Compound  Space group  Theory  Result
KGdThTe6  Amm2, no. 38  r2SCAN  volume of the conventional unit cell (18 atoms) 665.1 Å³
PbPdPt2O6  Cmmm  HSE06  unit cell volume 245.4 Å³; number of atoms in the cell 20